Computed values

NaCeAuSe3 (P21/m) was studied in r2SCAN+rVV10, where its enthalpy of formation equals -1.26 eV/atom.
orthorhombic LaGaPBi (C2221, #20) was studied in DFT (PBEsol), where its V/N equals 24.9 Å³/atom.
cubic GaSb (110)/orthorhombic SiS2 (010) was studied in r2SCAN+rVV10, where its work of separation (WoS) equals 0.142 J/m^2, its minimum interfacial distance equals 3.62 Å and its interface dipole (ID) equals 0.0535 eV.
A nearest-neighbor Va_B–Mg_B pair in c-boron nitride was studied in hybrid DFT (HSE06) (remark: Mg_B–v_B(-4) may not be converged; Mg_B–v_B can rearrange into a lower defect; shallow levels aren't counted), where its most negative stable charge state equals -4 e.
Within DFT (r2SCAN), the (301) face of tetragonal Pd4MgH4 (I4/m, #87) is found to have an electron work function of 4.63 eV.
Ta2Al3Sn (Fmmm) was studied in r2SCAN-L, where its electronic density of states near the Fermi level (within about 0.4 eV) equals 0.388 states/eV per atom.
Within DFT (r2SCAN), trigonal BiCaSbO6 (P-31c, #163) is found to have a conduction-band effective mass of 0.49 m_0.
Within DFT (r2SCAN), La2Mg4NiPt (Amm2) is found to have a plasma frequency of 3.07 eV, an rms Fermi velocity ⟨v_F²⟩^(1/2) of 3.78 ×10⁵ m/s, a product of electrical resistivity ρ and carrier mean free path λ of 21.9 ×10⁻¹⁶ Ω m², a plasma frequency along the direction where it is lowest of 2.02 eV, a largest principal value of ωp of 4.08 eV and an electrical resistivity times electron mean free path (ρ·λ) for transport along the best axis of 13.7 ×10⁻¹⁶ Ω m².
trigonal OsLu2Ba3O9 (P-3m1, #164) was studied in DFT (r2SCAN), where its saturation magnetisation μ_0M_s equals 0.10 T and its spin polarisation P(EF) equals 100 %.
orthorhombic FeMn3V4 (Pmmm, #47) was studied in DFT (r2SCAN) (remark: may be wrong, to judge by measurements), where its T_Curie equals 2640 K, its magnetic transition temperature (MFA) equals 3560 K, its Curie-Weiss temperature θCW equals -6420 K and its width of the magnon spectrum equals 920 meV.
Within r2SCAN with HSE06 band edges, B on Ge's site in Ca2Ge (Fm-3m) (in the growth that favours it most) is found to have an E_form at the VBM (q = +3) of 2.51 eV, an E_form at the VBM (q = +2) of 2.39 eV, an E_form at the VBM (q = +1) of 1.58 eV, an E_form at the VBM (q = 0) of 2.04 eV and an E_form at the VBM (q = -1) of 2.97 eV.
Within DFT (r2SCAN), ScPt2Ga2 (P21/m) is found to have a mean imaginary dielectric constant ε₂ due to interband transitions at wavelengths of 800 to 2500 nm of 27.
Within r2SCAN + SOC, valence-band holes in cubic DyLiRb2Br6 (Fm-3m, #225) is found to have a Seebeck coefficient at room temperature and a carrier concentration of 1e+18 cm⁻³ of 640 μV K⁻¹, a Seebeck coefficient at room temperature and a carrier concentration of 1e+19 cm⁻³ of 443 μV K⁻¹, a Seebeck coefficient at room temperature and a carrier concentration of 1e+20 cm⁻³ of 256 μV K⁻¹ and a Seebeck coefficient at room temperature and a carrier concentration of 1e+21 cm⁻³ of 105 μV K⁻¹.
BaAg2GeSe2S2 (C2) was studied in r2SCAN+rVV10, where its enthalpy of formation equals -0.88 eV/atom.
Within CCSD(T) embedded in RPA+, Zr_i diffusion in boron arsenide (BAs) (zinc-blende, neutral charge state) (remark: The region's orbitals weren't clearly set apart from the rest in both structures, so the two regions may not be alike; The program warned of embedding_orbital_count_uncertain; this method missed its lab check) is found to have a ΔEm for three-dimensional migration of 2.34 eV.
Sr4As (Pm-3m) was studied in r2SCAN+rVV10, where its strontium 4d density of states at the Fermi energy per eV per strontium atom equals 0.50, its arsenic 4s density of states at the Fermi energy per eV per arsenic atom equals 0.004 and its arsenic 4p density of states at the Fermi energy per eV per arsenic atom equals 0.15.